Hf2Se [P63/mmc] by r2SCAN => unit cell volume (6 atoms) 125.3 Å³, volume per atom 20.88 Å³
orthorhombic Zr$_4$TiVN$_6$ [No. 38] by PBEsol => volume of the conventional unit cell (Z = 2) 260.2 Å³
rhombohedral Zn$_{16}$PdHf$_{15}$O$_{48}$ [No. 146] by HSE06 => cell volume (hexagonal axes, Z = 3) 2765 Å³
monoclinic Mg$_7$Pd$_2$Ga$_2$ [No. 12] by r2SCAN => cell volume 404.8 Å³, number of atoms in the cell 22
tetragonal InAl$_2$P$_2$As [No. 119] by PBEsol => volume of the conventional unit cell 273.7 Å³, number of atoms in the cell 12
S1 Se1 Sn2 Te2 [Pm, #6] by rVV10 => volume of the conventional unit cell (6 atoms) 186.8 Å³, volume per atom 31.13 Å³
orthorhombic Al$_2$TaNbO$_8$ [No. 71] by PBEsol => conventional cell volume 247.8 Å³, number of formula units Z 2
monoclinic Y$_6$As$_5$Bi [No. 12] by PBEsol => unit cell volume (24 atoms) 594.6 Å³
tetragonal Zn$_2$SSe [No. 115] by PET-MAD-S 1.6+D3(BJ) (machine-learned potential) => cell volume 83.12 Å³, number of formula units Z 1, volume per atom 20.78 Å³
chalcopyrite CuInTe$_2$ by PBE+D3 => unit cell volume (Z = 4) 478.0 Å³
InSe [I4/mmm] by r2SCAN+D3(BJ) => unit-cell volume (Z = 4) 196.9 Å³, volume per atom 24.61 Å³
tetragonal NbV$_3$W$_4$ [No. 123] by r2SCAN => volume of the conventional unit cell (8 atoms) 120.2 Å³